{"formula": "rhombohedral SmTlSe2", "sg": "#166", "case": "temperature: 300, carriers: holes, doping: 19", "xc": "DFT (r2SCAN)", "AMSET hole mobility along the second-best axis at 300 K [cm²/Vs]": 49, "σ (p = 10¹⁹ cm⁻³, 300 K, AMSET) [S/cm]": 233, "deformation potential E_def of the valence band [eV]": 2.8}
{"formula": "CaAlTeBr3", "sg": "P3m1", "case": "temperature: 300, carriers: holes, doping: 19", "xc": "DFT (r2SCAN)", "AMSET hole mobility along the second-best axis at 300 K [cm²/Vs]": 45, "POP share of the total hole scattering rate at 300 K (pure crystal) [%]": 86, "deformation potential E_def of the valence band [eV]": 2.5, "ε_∞ used in AMSET": 3.9}